First-principles data

ThAl₃ [P6₃/mmc] was studied in r²SCAN, where its interband contribution to ε_2 at 0.5 eV equals 37, its interband contribution to ε_2 at 0.75 eV equals 39, its interband contribution to ε_2 at 1 eV equals 52, its interband contribution to ε_2 at 1.25 eV equals 48, its interband contribution to ε_2 at 1.5 eV equals 43 and its interband contribution to ε_2 at 2 eV equals 32.